Calculated properties

Ni2PdSn2 (space group P3m1, No. 156)
functional: MACE-MPA-0 (machine-learned potential)
conventional cell volume: 84.00 Å³
number of atoms in the cell: 5
volume per atom: 16.80 Å³

MgY2Ag (space group P4/mmm)
functional: DFT-PBEsol
conventional cell volume: 97.82 Å³
number of formula units Z: 1